DFT results

- Na2PtF6 in P321, at 300 kelvin: r2SCAN lattice thermal conductivity (a) 1.0 W/(m K), lattice thermal conductivity (b) 1.0 W/(m K), lattice thermal conductivity (c) 0.89 W/(m K)
- K4FeO4 in P-1: r²SCAN+U energy above hull 0.0 meV/atom, density 2.78 g/cm³
- Pb2CdSe2Te in P3m1: HSE06 lowest optical phonon at the zone centre (negative if imaginary) 36.40 cm⁻¹
- AgAuCl4 in C2/c, mobile holes (h⁺): HSE06 + SOC highest power factor over relaxation time (300 K) 13 ×10¹⁰ W/(m K² s)